First-principles data

Task: estimate the r2SCAN+rVV10 result for HgCu₂SiSeS₃ (Cm, monoclinic).
Answer: conventional cell volume 315.5 Å³, number of atoms in the cell 16 and volume per atom 19.72 Å³

Task: estimate the DFT-LDA result for ordered Mg₀.₅Cd₀.₅Te₀.₅S₀.₅ (Cm, monoclinic).
Answer: unit cell volume (16 atoms) 444.3 Å³ and volume per atom 27.77 Å³

Q: What does r2SCAN meta-GGA give for Zr₂VMo₃N₆ (zirconium vanadium molybdenum nitride) (P312, trigonal)?
A: The cell volume is 125.9 Å³ and the number of atoms in the cell is 12.

Task: estimate the r2SCAN+rVV10 result for V₃Te₂Se (Pbcm, orthorhombic).
Answer: volume of the unit cell 506.4 Å³ and number of atoms in the cell 24

Task: estimate the r2SCAN+D3(BJ)+SOC result for WTaGe₂Si₂ (C2/m, monoclinic).
Answer: cell volume (12 atoms) 174.3 Å³

Task: estimate the r2SCAN+U result for Ru2VO6 (P21/c).
Answer: volume of the conventional unit cell (36 atoms) 367.2 Å³

Task: estimate the HSE06 hybrid DFT result for Mg₃B₂N₄ (Ccce, orthorhombic).
Answer: unit cell volume (Z = 4) 518.8 Å³

Q: What does r2SCAN+SOC give for Na (I4/mmm, tetragonal)?
A: The volume of the conventional unit cell is 75.36 Å³, the number of atoms in the cell is 2 and the volume per atom is 37.68 Å³.

Task: estimate the r2SCAN+rVV10 result for BaHgO₂ (barium mercury oxide) (R-3m, rhombohedral).
Answer: conventional cell volume (hexagonal axes, Z = 3) 280.6 Å³

Task: estimate the r2SCAN meta-GGA result for AlIn₃₁MgCa₁₅O₆₄ (R3m, rhombohedral).
Answer: cell volume V (hexagonal axes) 4724 Å³ and number of formula units Z 3

Task: estimate the LAK result for Rh₄Ti₃Al intermetallic (Im-3m, cubic).
Answer: conventional cell volume (16 atoms) 239.3 Å³

Q: What does r2SCAN meta-GGA give for CsI₂F (P4/mmm, tetragonal)?
A: The cell volume is 155.3 Å³ and the number of formula units Z is 1.